Rb2SeO4 [Pnma] was studied in DFT-r2SCAN, where its highest polar longitudinal frequency equals 909 cm-1.

Within r²SCAN and r²SCAN+rVV10, Ag2AsPS4 [P1] is found to have a highest polar longitudinal frequency of 499 cm-1.

Within DFT-r2SCAN, Y2Ti2SiO9 [C2/m] (remark: has imaginary modes) is found to have a highest polar longitudinal frequency of 1135 cm-1.

BaTi4O9 [Pmmn] was studied in DFT-r2SCAN, where its highest polar longitudinal frequency equals 948 cm-1.

Ca5Ga2As6 [Pbam] was studied in DFT-r2SCAN, where its highest polar longitudinal frequency equals 269 cm-1.

SnF3 [Fm-3m] was studied in DFT-r2SCAN (remark: has imaginary modes), where its highest polar longitudinal frequency equals 583 cm-1.

Within DFT-r2SCAN, half-Heusler NbIrSn is found to have a highest polar longitudinal frequency of 239 cm-1.

Within DFT-r2SCAN, monoclinic Sm2Mo3O12 is found to have a highest polar longitudinal frequency of 962 cm-1.

Ba2ZnS3 [Pnma] was studied in r²SCAN and r²SCAN+rVV10, where its highest polar longitudinal frequency equals 328 cm-1.

Within DFT-r2SCAN, Na14Cd2O9 [P-3] is found to have a highest polar longitudinal frequency of 493 cm-1.

Within DFT-r2SCAN, TiAs2O7 [C2/c] is found to have a highest polar longitudinal frequency of 1013 cm-1.

As2Se2S [R-3m] was studied in r²SCAN and r²SCAN+rVV10, where its highest polar longitudinal frequency equals 281 cm-1.

BaGa2GeS6 [P1] was studied in DFT-r2SCAN, where its highest polar longitudinal frequency equals 419 cm-1.

NaIO2F2 [Cmcm] was studied in DFT-r2SCAN, where its highest polar longitudinal frequency equals 884 cm-1.

Within DFT-r2SCAN, Ba2V4Te3O18 [C2/c] is found to have a highest polar longitudinal frequency of 972 cm-1.

GaCrO3 [C2/c] was studied in r²SCAN+U and HSE06, where its highest polar longitudinal frequency equals 803 cm-1.

Be2Ge2As3P [C2] was studied in DFT-r2SCAN, where its highest polar longitudinal frequency equals 579 cm-1.

Within r²SCAN and r²SCAN+rVV10, olivine-type Li2ZnI4 is found to have a highest polar longitudinal frequency of 281 cm-1.

Within r²SCAN and r²SCAN+rVV10, BaAu2SnSeS3 [P1] is found to have a highest polar longitudinal frequency of 348 cm-1.

Mg3Al14O24 [Cm] was studied in DFT-r2SCAN, where its highest polar longitudinal frequency equals 920 cm-1.

Within r²SCAN and r²SCAN+rVV10, GaAlS3 [Cmc21] is found to have a highest polar longitudinal frequency of 468 cm-1.

Within r²SCAN+U and HSE06, Cr2TeO6 [P42/mnm] is found to have a highest polar longitudinal frequency of 811 cm-1.

MgCd7Te8 [F-43m] was studied in r²SCAN and r²SCAN+rVV10, where its highest polar longitudinal frequency equals 256 cm-1.

Within r²SCAN+U and HSE06, Ca3Fe2(SeO3)6 [R-3c] is found to have a highest polar longitudinal frequency of 871 cm-1.